Formula & Symmetry & Method & Result \\
\hline
MgIrGa & I4mm & r²SCAN & unit-cell volume (6 atoms) 90.78 Å³; volume per atom 15.13 Å³ \\
Li2Ba2Sr2Sc2HfO8Te2 & I4/mmm & r²SCAN & unit-cell volume (38 atoms) 653.2 Å³ \\
Zr2Co2In & P4/mbm & GGA-PBEsol & unit-cell volume 164.1 Å³; number of atoms in the cell 10; volume per atom 16.41 Å³ \\
Ra3Os2O9 & R-3m & r²SCAN & unit-cell volume (hexagonal axes, 42 atoms) 619.9 Å³ \\
Y2ZrAg3 & P-3m1 & GGA-PBEsol & unit-cell volume 130.4 Å³; number of formula units Z 1 \\
Mg8NiIr2 & C2/m & r²SCAN & unit-cell volume (Z = 2) 383.2 Å³ \\
Y3Sc2GaN6 & P4/mmm & optB88-vdW & unit-cell volume (Z = 1) 156.4 Å³ \\
Cs2PbSn & Cc & r2SCAN+rVV10 & unit-cell volume (Z = 8) 1528 Å³ \\